DFT results

| crystal | space group | system | method | remark | result |
|---|---|---|---|---|---|
| Zn4B6O13 | I-43m | Li on Zn's site | r2SCAN with HSE06 band edges | further charges may be stable | (-/0) acceptor level above the valence band 1.60 eV; (-/0) acceptor level below the conduction band 3.87 eV |
| LiNbO3-type ZnSnO3 | R3c | interstitial Sn | DD-RSH-CAM | further charges may be stable | (3+/4+) transition level above the valence band 4.15 eV; (3+/4+) transition level below the conduction band 0.22 eV; (2+/3+) triple donor level above the valence band 4.25 eV; (2+/3+) triple donor level below the conduction band 0.12 eV; (+/2+) double donor level above the valence band 4.32 eV; (+/2+) double donor level below the conduction band 0.05 eV |
| CuPt-ordered AsIn2P | - | carbon at the phosphorus position | HSE06 | - | (-/0) acceptor level above the valence band 0.02 eV; (-/0) acceptor level below the conduction band 0.81 eV |
| α-Al2O3 | R-3c | F on O's site next to Ge on Al's site | PBE0 | - | (0/2+) transition level above the valence band 4.99 eV |